Calculated properties

With r²SCAN+U with independent particles and r²SCAN+U's gap, we obtain for Cu5O2(AsO4)2 (space group P-1) a polarization anisotropy of the absorption onset of 0.08 eV, an IPA optical dielectric constant of 4.53, an abs. coeff. (589 nm) of 2.65 per μm and a theoretical maximum solar cell efficiency for a film 30 nm thick of 7.1 %.